Simulation summary

When CaAl (Cmcm, orthorhombic) is calculated with r²SCAN, the formation energy from the elements is -0.26 eV per atom.

When SnGe4Si (P3m1) is calculated with r²SCAN (remark: doubtful: it includes the strain energy of another functional's geometry), the formation energy from the elements is 0.07 eV per atom.

When K8Pb (I4/mmm) is calculated with r²SCAN, the formation energy from the elements is -0.03 eV per atom.

We ran GGA-PBEsol on TlInS2-II and found that its formation energy from the elements is -0.54 eV per atom.

When La3Rh4Ge4 (I4/mmm, tetragonal) is calculated with r²SCAN, the formation energy from the elements is -0.94 eV per atom.

We ran r2SCAN+rVV10 on Zr2OSe3 (R-3m, rhombohedral) and found that its formation energy from the elements is -2.09 eV per atom.

When AcSn2Br7 (P21, monoclinic) is calculated with r2SCAN+rVV10, the formation energy from the elements is -1.45 eV per atom.

When Al2PSb (R-3m, rhombohedral) is calculated with PET-OMat-S (machine-learned potential), the formation energy from the elements is -0.14 eV per atom.

We ran GGA-PBEsol on ZnSiO3 (C2/m, monoclinic) and found that its formation energy from the elements is -2.20 eV per atom. When ZnSiO3 (phase not stated) is measured, the formation enthalpy is -1260 kJ/mol (298 K).

We ran r²SCAN on LiHf2AsS3 (P21/m, monoclinic) and found that its formation energy from the elements is -1.54 eV per atom.

We ran r2SCAN+rVV10 on SrBiO2Cl (Cmcm) and found that its formation energy from the elements is -2.30 eV per atom.

We ran LDA on GdMoC2 (Pnma, orthorhombic) and found that its formation energy from the elements is -0.31 eV per atom.